r2SCAN gives K3NbSe4 in I-43m a conventional cell volume of 519.5 Å³, a number of formula units Z of 2 and a volume per atom of 32.47 Å³.
r2SCAN predicts that MgCu$_2$SnSe$_3$Te in Cm, No. 8 has a unit cell volume of 406.7 Å³ and a number of formula units Z of 2.
PBEsol predicts that ideal beta-cristobalite GeO2 in Fd-3m has a conventional cell volume of 516.8 Å³, a number of formula units Z of 8 and a volume per atom of 21.53 Å³.
SG4 predicts that WGaSe4 in C2/m has a volume of the unit cell of 500.3 Å³ and a number of atoms in the cell of 24.
r2SCAN predicts that Na$_9$Sr$_3$Ni$_3$MoF$_{24}$ in P1, No. 1 has a unit cell volume (40 atoms) of 523.2 Å³ and a volume per atom of 13.08 Å³.
PBE gives LaSn$_2$Pb in P4/mmm, No. 123 a volume of the unit cell of 115.6 Å³ and a number of formula units Z of 1.
PBE gives Al$_2$NP in R3m, No. 160 a unit-cell volume (hexagonal axes) of 183.7 Å³ and a number of formula units Z of 3.
SevenNet-0 (machine-learned potential) predicts that AlGaN2 in R-3m has a unit cell volume (hexagonal axes) of 107.2 Å³ and a number of formula units Z of 3.
PBEsol predicts that spinel zinc indate has a unit cell volume (56 atoms) of 709.2 Å³.
r2SCAN gives Mg$_3$Cd in I4/mmm, No. 139 a cell volume of 345.9 Å³ and a number of formula units Z of 4.
LDA predicts that K$_4$CdP$_2$ in R$\bar{3}$m, No. 166 has a unit cell volume (hexagonal axes) of 699.9 Å³ and a number of atoms in the cell of 21.
r2SCAN gives Mg$_2$In$_8$Bi in P4/mmm, No. 123 a volume of the unit cell (Z = 1) of 290.5 Å³ and a volume per atom of 26.41 Å³.
PET-OMAD-S (machine-learned potential) gives MoRu$_3$Al$_2$ in P4/mmm, No. 123 a volume of the unit cell of 81.42 Å³ and a number of atoms in the cell of 6.
AM05 gives TaMo$_2$N in Cmmm, No. 65 a volume of the unit cell (Z = 2) of 108.3 Å³.
PBEsol predicts that LiNbO3-type zinc metatitanate has a conventional cell volume (hexagonal axes) of 305.9 Å³ and a number of atoms in the cell of 30.
PET-OMAD-S (machine-learned potential) gives BaWAs3 in C2/m a cell volume of 559.8 Å³ and a number of atoms in the cell of 20.
r2SCAN gives HfZr2N4 in Pnma a volume of the unit cell of 327.0 Å³, a number of atoms in the cell of 28 and a volume per atom of 11.68 Å³.
r2SCAN+U+rVV10 gives CsCoCl3 in P63/mmc a volume of the unit cell of 263.8 Å³ and a number of atoms in the cell of 10.
PBE gives LaZnTl in P6$_3$/mmc, No. 194 a unit cell volume (6 atoms) of 161.0 Å³.
r2SCAN+D3(BJ) predicts that NaAlP2Se3S3 in P1 has a unit cell volume (Z = 1) of 224.3 Å³.
r2SCAN gives Sr$_2$MgReSe$_6$ in Fm$\bar{3}$m, No. 225 a cell volume V (40 atoms) of 1022 Å³.
PET-OMAD-S (machine-learned potential) predicts that Sc2ZrIn in P4/mmm (remark: doubtful: it relaxed to a cell whose proportions differ from the given one's by over 8%) has a cell volume of 88.98 Å³ and a number of atoms in the cell of 4.
PET-OMat-S (machine-learned potential) predicts that MgRuIrGe in F$\bar{4}$3m, No. 216 has a unit cell volume of 228.2 Å³, a number of atoms in the cell of 16 and a volume per atom of 14.26 Å³.
r2SCAN+D4 predicts that Ba$_2$AlO$_4$ in I4/mmm, No. 139 has a cell volume (14 atoms) of 203.1 Å³.